Calculated properties

At the PET-OMat-S (machine-learned potential) level, tetragonal NbSbTe in No. 129 (remark: without LO-TO splitting) shows an ω_max(Γ) of 213 cm^-1.

According to hybrid DFT (HSE06), a film with its surfaces parallel to the (10-10) planes of Sc6MnAs2 (slab thickness of about 12 Å, indexed in the ordered cell, Sc atoms nearest the surface replaced with La) has a calculated band gap Eg of 0.00 eV.

According to r²SCAN with spin–orbit coupling, BaAuGa in P213 (remark: The undoped crystal's own electrons and holes change the coefficient by 10 μV/K or more up to 10²¹ per cm³ at 300 K, up to 10²¹ at 600 K and up to 10²¹ at 900 K, and the second set's often at heavier doping and lower temperature too. Those values hang on the overlap, and on giving electrons and holes the same relaxation time. r2SCAN can close a real gap. HSE06 gives these bands no gap) has a ratio of electrical conductivity to relaxation time at 300 K without doping of 68 ×10¹⁸ per Ω m s, a ratio of electrical conductivity to relaxation time at 600 K without doping of 69 ×10¹⁸ per Ω m s and a ratio of electrical conductivity to relaxation time at 900 K without doping of 71 ×10¹⁸ per Ω m s.

According to hybrid DFT (HSE06), the (100) surface plane of triclinic Ca2MgAl2Si3O12 in No. 2 (2 O termination above MgAlO2, from the bulk band edges) has a surface ionization energy of 8.58 eV.

At the r²SCAN+rVV10 level, orthorhombic KCuSe in No. 63 shows a calculated band gap Eg of 1.66 eV.

According to DFT (r2SCAN), orthorhombic LaBi3O4Cl4 in No. 38 has an electron m* (∥ b) of 0.33 m0, a conduction-band effective mass along a of 0.33 m0 and an effective electron mass in the c direction of 0.49 m0.

According to DFT-PBEsol, monoclinic Cd2ZnO3 in No. 9 (at p = 5 GPa) has a minimum optical phonon frequency ω_min at the Γ point (imaginary modes negative) of 40.02 cm^-1.

At the DFT (r2SCAN) level, the (210) surface of Ba2SrTeO6 in Fm-3m shows a surface formation energy of 1.13 J/m2.

At the DFT (r2SCAN) level, ScPtNiGa in P63mc shows an average volume per atom of 15.7 Å3/atom.

At the hybrid DFT (HSE06) level, orthorhombic PaNbO5 in No. 17 shows a calculated Eg^dir of 4.01 eV, a calculated E_gap with SO coupling of 3.99 eV and a calculated direct gap Eg,dir with spin-orbit coupling included of 3.99 eV.

At the HSE06 with spin–orbit coupling level, the ZnSe0.6875Te0.3125–In0.3125Al0.3125Ga0.375As0.3125P0.25Sb0.4375 heterointerface, (110) orientation, at the in-plane lattice constant of InP (remark: this method failed a lab check: barrier for electrons) shows a conduction band offset Ec(In0.3125Al0.3125Ga0.375As0.3125P0.25Sb0.4375) − Ec(ZnSe0.6875Te0.3125) of 0.131 eV.

According to DFT (r2SCAN), Mg3Pd12Cu in P4/mmm has an unscreened free-carrier plasma energy ħω_p of 5.20 eV, a lowest bare plasma energy over all polarisations of 5.02 eV, a −ε′/ε″ (633 nm) of 0.56, a solar absorptance of an opaque sample of 30 %, a T_lum (film thickness 10 nm) of 27 % and a hyperbolic bandwidth of 0.00 eV.

According to DFT (r2SCAN), the (10-12) surface of Ti3MoC4 in P63/mmc has a surface formation energy of 2.92 J/m2.

At the DFT (r2SCAN) level, monoclinic Eu2Fe2Ge2C in No. 12 shows a heat of formation of -0.38 eV per atom.

According to DFT (r2SCAN), cubic Ca2U2O7 in No. 227 has a net magnetization of 0.00 μB/atom.

At the DFT (r2SCAN) level, orthorhombic Ti4IrN2 in No. 63 shows a perceptual lightness L* of 79, a CIELAB a* of 1, a CIE b* of 5 and a metric chroma C*ab of 5.

According to r²SCAN+rVV10, K2Ca2SbP in P4mm has a Vzz at the Ca nucleus of -2.06 ×10²¹ V/m², a η of the EFG at Ca of 0.73, an absolute value of eQV_zz/h at the calcium nucleus of 2.04 MHz, a highest ν_NQR(Ca) of 0.412 MHz, a Vzz at the Sb nucleus of 7.35 ×10²¹ V/m² and a η of the EFG at Sb of 0.00.

At the r²SCAN+rVV10 level, MgGaBi in F-43m shows an energy above the convex hull of 155 meV/atom, an energy of cohesion of 2.48 eV per atom, a crystallographic density Dx of 6.37 g/cc and a formation energy per atom including spin-orbit coupling of 0.000 eV per atom.

According to r²SCAN+U, trigonal BaCrAsO6 in No. 149 has a m*_DOS (electrons) of 17 m0, an effective density of states in the conduction band at 300 K of 1.8e+21 cm⁻³, an energy offset of the next same-spin conduction band of 0.02 eV, a mh of 5.3 m0, a hole density-of-states effective mass of 4.4 m0 and a hole effective density of states (Nv) at 300 K of 2.3e+20 cm⁻³.

At the r²SCAN+rVV10 shifted to the HSE06 gap level, Tl4Bi2S5 in Pnma shows a n∞ of 3.45, an electronic part of the relative permittivity (εel) of 11.9, a refractive index at a wavelength of 589 nm of 4.52, an optical birefringence (λ → ∞) of 0.060, a birefringence at 589 nm of 0.214 and a lowest photon energy with direct absorption coefficient α_dir ≥ 1 μm⁻¹ of 1.72 eV.

At the r²SCAN+rVV10 level, the 2D heterostructure BiTeCl/WSeTe (remark: unreliable, as it has next to no gap) shows an interlayer adhesion energy of 12.6 meV/Å², an interlayer distance of 3.57 Å and an interface dipole potential step of 0.227 eV.

At the r²SCAN+rVV10 level, orthorhombic InAlCl4 in No. 62 shows a Bader partial charge averaged over In sites of 0.85 e, a Bader partial charge averaged over Al sites of 2.46 e and a Bader partial charge averaged over Cl sites of -0.83 e.

At the PBEsol+DMFT at 600 K with a fixed double counting level, monoclinic Sm2RhGe2 in No. 12 (remark: 4f levels left out) shows a magnetic-ion contribution to the states at the poorer edge of the DMFT gap (0 if there is no gap or a wide band sets it) of 0.00 %.

According to DFT (r2SCAN), Rb2KIrF6 in C2/m has an absolute value of eQV_zz/h at the potassium nucleus of 1.20 MHz and a highest ν_NQR(K) of 0.639 MHz.

At the DFT (r2SCAN) level, Ca2Cu5Al5 in Pmmm shows a perceptual lightness L* of 80, a CIELAB a* of -2, a CIE b* of 0.00 and a metric chroma C*ab of 2.

At the DFT (r2SCAN) level, Al2GeO5 in Pnnm shows an electron effective mass m* of 0.43 m0.

At the DFT (r2SCAN) level, orthorhombic ScRuB4 in No. 65 shows a shear modulus G of 185 GPa, a Young's modulus of 443 GPa, a ν of 0.20, a crystallographic density Dx of 5.56 g/cc, a bulk modulus −V(∂P/∂V) of 244 GPa and a universal anisotropy of 0.08.

At the r²SCAN+U level, orthorhombic K2NiMo2O8 in No. 64 shows an oxygen 2p occupation number per atom of 4.9 and a centre of gravity of the occupied O 2p states with respect to the top of the valence band of -2.19 eV.

According to v2-sregTM, tetragonal FeRuNi2Au4 in No. 99 (periodic 1/1 multilayer) has a DOS near EF (about ±0.4 eV) of 0.895 states/eV per atom, a spin polarization near EF of -25.27 % and a max. atomic spin moment ms of 2.876 Bohr magnetons.

According to AMSET without the carriers' screening of phonons (r²SCAN's bands fitted to HSE06's, with spin-orbit coupling), pyrite-type ZnSe2 in Pa-3 (temperature: 600, bands: hse06, carriers: electrons, doping: 19) has a POP share of the total electron scattering rate at 600 K (pure crystal) of 88 %, a polar optical phonon scattering rate of electrons in the pure crystal at 600 K of 153.4 per ps and an AMSET thermopower at n = 10¹⁹ cm⁻³ and T = 600 K of -447 uV/K.

According to DFT (r2SCAN), BaAl2Si2O8 in C2/c has a bulk/shear modulus ratio of 2.37, a longitudinal speed of sound of 6.48 km/s, a transverse acoustic velocity of 3.37 km/s, a vm of 3.77 km/s, a θ_Debye of 463 K and a lower limit of lattice thermal conductivity of 1.3 W m⁻¹ K⁻¹.

At the r²SCAN+rVV10 shifted to the HSE06 gap level, rhombohedral CsRbAuBr in No. 160 shows a lowest photon energy with direct absorption coefficient α_dir ≥ 1 μm⁻¹ of 3.64 eV, a calculated absorption onset relative to the band gap of 0.25 eV, a lowest photon energy with direct absorption coefficient α_dir ≥ 10 μm⁻¹ of 3.73 eV, a linear absorption coefficient (direct transitions, 589 nm) of 0.00 per μm and an ideal solar cell efficiency for a 0.5 μm thick absorber with direct absorption only of 0.7 %.